First-principles data

compound & space group & functional & remark & result \\
\hline
zincblende cadmium oxide & - & optB88-vdW+U & - & volume of the conventional unit cell (8 atoms) 134.5 Å³; volume per atom 16.81 Å³ \\
LiAuMoSe4 & I-4 & OFR2 & - & volume of the unit cell 364.8 Å³; number of formula units Z 2; volume per atom 26.06 Å³ \\
vanadium palladium silver sulfide (V$_2$PdAgS$_4$) & P312 & PET-MAD-S 1.6 (machine-learned potential) & - & volume of the unit cell (Z = 3) 396.8 Å³ \\
As3N & R-3m & r2SCAN+rVV10 & - & unit cell volume (hexagonal axes, 24 atoms) 463.2 Å³ \\
SrSnO$_3$ (strontium stannate) & R-3 & hybrid DFT (HSE06) & - & volume of the unit cell (hexagonal axes, 30 atoms) 441.7 Å³ \\
Cd$_4$SeTe$_3$ & R3m & DFT (PBEsol) & - & unit cell volume (hexagonal axes) 784.2 Å³; number of atoms in the cell 24; volume per atom 32.67 Å³ \\
HgInPTe & R3m & DFT (r2SCAN) & - & unit cell volume (hexagonal axes, 12 atoms) 361.1 Å³; volume per atom 30.09 Å³ \\
gallium indium phosphide (Ga$_5$In$_3$P$_8$) & P3m1 & DFT (r2SCAN) & - & volume of the conventional unit cell (16 atoms) 356.4 Å³ \\
La2PdMgSb2O2 & P-4m2 & DFT (PBEsol) & - & unit-cell volume 168.7 Å³; number of atoms in the cell 8; volume per atom 21.09 Å³ \\
Nb-Ta-Mo compound Nb$_2$TaMo & Fm-3m & MS1 & - & volume of the unit cell 273.0 Å³; number of atoms in the cell 16 \\
strontium cadmium silicide (Sr$_2$CdSi) & Amm2 & DFT (PBEsol) & - & cell volume 245.7 Å³; number of formula units Z 2 \\
magnesium aluminum boride (Mg$_2$AlB$_6$) & P6/mmm & DFT (r2SCAN) & - & volume of the unit cell (Z = 1) 81.99 Å³ \\
ytterbium phosphide (YbP$_5$) & P2$_1$ & DFT (r2SCAN) & - & cell volume V 480.0 Å³; number of formula units Z 4; volume per atom 20.00 Å³ \\
K-Na-Pb compound KNaPb$_7$ & P3m1 & DFT (PBE) & - & conventional cell volume 323.0 Å³; number of atoms in the cell 9 \\
Li$_3$PTeSe$_3$ & Cm & MACE-MPA-0 (machine-learned potential) & - & cell volume V (16 atoms) 407.0 Å³; volume per atom 25.44 Å³ \\
hafnium manganese platinum antimonide (HfMn$_2$Pt$_3$Sb$_3$) & Imm2 & DFT (r2SCAN) & - & unit cell volume 373.5 Å³; number of atoms in the cell 18 \\
cation-ordered rocksalt lithium orthoniobate & - & PBE0 & - & volume of the conventional unit cell (64 atoms) 590.1 Å³ \\
gadolinium vanadium oxide (Gd$_2$VO$_5$) & P2$_1$/m & r2SCAN+U & - & cell volume V 218.7 Å³; number of formula units Z 2 \\
Ca-Zr-Zn compound CaZr$_2$Zn$_6$ & P6/mmm & DFT (PBE) & - & cell volume 170.5 Å³; number of atoms in the cell 9 \\
rubidium potassium zinc telluride (RbKZnTe) & F-43m & optB88-vdW & - & unit cell volume (Z = 4) 587.6 Å³ \\
lead titanium oxide (Pb$_2$TiO$_4$) & I4/mmm & hybrid DFT (HSE06) & - & unit-cell volume (Z = 2) 195.5 Å³ \\
Rb$_2$Pb$_2$(CO$_3$)$_3$ & I2$_1$3 & DFT (r2SCAN) & - & cell volume V 973.4 Å³; number of formula units Z 4 \\
CdHg$_3$I$_5$Br$_3$ & Pmm2 & PBE+D3(BJ) & - & cell volume 451.3 Å³; number of atoms in the cell 12 \\
Eu(OH)Cl & P3m1 & DFT (PBE) & - & cell volume (4 atoms) 75.84 Å³ \\
Hf$_3$Te$_2$S$_2$Br$_4$ & P2/m & r2SCAN+rVV10 & - & unit-cell volume 318.0 Å³; number of atoms in the cell 11; volume per atom 28.91 Å³ \\
Ag-Cu-Al compound AgCu$_2$Al$_2$ & Cm & mBEEF & - & cell volume V (10 atoms) 137.4 Å³ \\
NaSbI$_4$ & C2/m & r2SCAN+rVV10 & - & volume of the unit cell (Z = 2) 463.9 Å³ \\
Co-Au-In-Al compound CoAuIn$_2$Al$_2$ & R-3m & DFT (PBE) & - & unit-cell volume (hexagonal axes, 18 atoms) 360.4 Å³; volume per atom 20.02 Å³ \\
ZrMo3S8 & Pmm2 & GFN1-xTB (tight binding) & doubtful: it relaxed to a cell whose proportions differ from the given one's by over 8% & conventional cell volume (12 atoms) 224.2 Å³ \\
Ba-Pd-Sn compound BaPd$_2$Sn & Pmmn & r2SCAN+rVV10 & - & unit cell volume 203.4 Å³; number of formula units Z 2; volume per atom 25.42 Å³ \\
Ba2SnTiO6 & Fm-3m & MACE-MPA-0 (machine-learned potential) & - & unit-cell volume (Z = 4) 550.7 Å³ \\
copper nickel gallium sulfide (Cu$_5$NiGa$_2$S$_8$) & Imm2 & DFT (r2SCAN) & - & volume of the unit cell (32 atoms) 570.9 Å³ \\